Calculated properties

Compound	Symmetry	Theory	Remark	Total magnetic moment [μB/formula unit]
CsCd4As2I3	#115	r2SCAN+rVV10	-	0.00
strontium iridium oxide Sr4IrO6	#167	r²SCAN	-	1.00
potassium copper chloride K2CuCl4	#123	r2SCAN+rVV10	not the ground state	1.00
francium thallium scandium chloride Fr2TlScCl6	#14	HSEsol	-	0.00
cesium potassium uranium fluoride Cs2KUF8	#119	r2SCAN+U	-	1.00
strontium plutonium hafnium oxide Sr2PuHfO6	#12	r2SCAN+U	-	4.0
DyWO4	P2/c	HSE06+D3	4f moments left out	0.00
AuBe5-type ZrCu5	-	r2SCAN+rVV10	-	0.00
scandium rhodium antimonide Sc6RhSb2	#189	r²SCAN	-	3.40
Li2TiTeO6	#34	PBE	-	0.00
calcium copper germanide Ca3Cu3Ge4	#63	r²SCAN	-	0.00
strontium aluminum oxide Sr12Al14O33	#1	r²SCAN	-	0.00
Mg3CdPo4	#164	r2SCAN+rVV10	-	0.00
calcium vanadium oxide CaV3O8	#12	LDA+U	-	1.00
chromium ruthenium silicide CrRu2Si	#166	r²SCAN	-	0.00
cesium silver fluoride Cs3Ag2F9	#164	r²SCAN	-	0.00
lead titanium oxide Pb3TiO6	#36	r²SCAN	-	0.00
chromium indium silicide Cr2InSi	#129	r²SCAN	-	0.00
Mn5O8	C2/m	r2SCAN+U	-	9.00
silver manganese iodide Ag2MnI6	#225	vdW-DF2	another spin order may be lower	3.21
strontium iron niobium oxide Sr2FeNbO6	#225	WC	other calculations of this phase find no net moment	1.47
CaCo2SiO6	C2/m	r2SCAN+rVV10	-	0.00
PuCl3	P63/m	MVS	-	5.0
CsCr6Ge5Te18	#164	r2SCAN+rVV10	the magnetic order is undecided	0.00